First-principles data

## V$_{2}$Pd$_{5}$Cu [P4/mmm]
r²SCAN results
theoretical density: 10.17 g/cc
energy above the convex hull of competing phases: 19 meV per atom
atomization energy per atom: 4.47 eV per atom
D(E$_{F}$): 0.57 per eV per atom

## Zr$_{3}$SbN [Cmcm]
r²SCAN results
imaginary dielectric function ε$_{2}$ (interband only) at 3 eV: 11
imaginary dielectric function ε$_{2}$ (interband only) at 5 eV: 9.2

## La(111) [Fm-3m] on Ba$_{3}$P$_{14}$(010) [P2$_{1}$/c]
r2SCAN+rVV10 results
remark: this method failed a lab check: work of separation
work of separation W$_{sep}$: 2.80 J m-2

## orthorhombic lead chromate, (102) surface plane, non-spin-polarized
r2SCAN+rVV10 results
γ$_{surf}$: 0.5 J m-2

## Sr$_{3}$Co$_{2}$Sn$_{7}$ [Cmmm]
r²SCAN results
calculated E$_{g}$^SOC: 0.00 eV

## LaMg$_{2}$Ag$_{2}$Sn$_{2}$ [R-3m]
r²SCAN results
plasma frequency ω$_{p}$: 4.04 eV
root-mean-square Fermi velocity: 7.10 ×10⁵ m/s
figure of merit ρ$_{0λ}$: 23.0 ×10⁻¹⁶ Ω m²
lowest free-carrier plasma energy: 3.97 eV
largest principal value of ω$_{p}$: 4.16 eV
ρ$_{0λ}$ along the best axis: 20.6 ×10⁻¹⁶ Ω m²

## C$_{14}$H$_{18}$ [P2$_{1}$/c]
r2SCAN+rVV10 results
m$_{e}$* (DOS): 1.7 mₑ
effective conduction band density of states (300 K): 5.4e+19 per cm³
energy offset of the second conduction band from the first: 0.08 eV
hole mass: 6.5 mₑ
m$_{dh}$*: 9.1 mₑ
N$_{v}$ at 300 K: 6.9e+20 per cm³

## Na$_{2}$SnCl$_{6}$ (sodium chlorostannate) [P2$_{1}$/c]
r2SCAN+rVV10 results
per-atom electron population of the occupied Sn(5s) states: 1.0
mean energy of the filled tin 5s states measured from the valence band edge: -7.49 eV
per-atom electron population of the occupied Sn(5p) states: 1.8
per-atom electron population of the occupied Cl(3p) states: 5.5
mean energy of the filled chlorine 3p states measured from the valence band edge: -1.21 eV

## U$_{2}$PtAl$_{3}$ [P6$_{3}$/mmc]
r²SCAN results
average volume per atom: 19 Å³ per atom

## SnCdHgZnS$_{4}$ [Pm]
PBEsol results
frequency of the lowest Γ-point optical mode (negative values denote imaginary frequencies): 25.17 1/cm
average ε$_{∞}$: 6.673
orientationally averaged refractive index in the long-wavelength limit: 2.583

## NH$_{4}$Sn(SO$_{4}$)F [P2$_{1}$/c]
r2SCAN+rVV10 results
mean Bader effective charge Q$_{B}$ of N: -1.18 e
mean Bader effective charge Q$_{B}$ of H: 0.51 e
mean Bader effective charge Q$_{B}$ of Sn: 1.54 e
mean Bader effective charge Q$_{B}$ of S: 4.05 e
mean Bader effective charge Q$_{B}$ of O: -1.42 e
mean Bader effective charge Q$_{B}$ of F: -0.78 e

## Sc$_{3}$HfIn$_{4}$ [Pmma]
r²SCAN results
DOS at E$_{F}$: 0.52 per eV per atom

## AlSe (aluminum monoselenide) [P-6m2]
r2SCAN and r2SCAN+rVV10 results
highest linear electro-optical (Pockels) coefficient: 1.18 pm/V
largest product of the cubed refractive index and the Pockels coefficient: 19.2 pm/V
highest n³r normalized by the relative permittivity in the field direction: 2.17 pm/V

## CdZnSe$_{2}$ [P3m1], vacancy on the zinc sublattice, at the defect's most favorable μ limit
r2SCAN+rVV10 with HSE06 band edges results
energy of formation for net charge +2 with the electron chemical potential at the VBM: 1.77 eV
energy of formation for net charge +1 with the electron chemical potential at the VBM: 2.49 eV
energy of formation for net charge 0 with the electron chemical potential at the VBM: 2.08 eV
energy of formation for net charge -1 with the electron chemical potential at the VBM: 2.25 eV
energy of formation for net charge -2 with the electron chemical potential at the VBM: 2.94 eV

## BaMg [Pm-3m]
r²SCAN results
average volume per atom: 42 Å³ per atom

## Ca7(CN2)3F8 [P21/m], (100) surface
r²SCAN results
γ$_{surf}$: 0.4 J m-2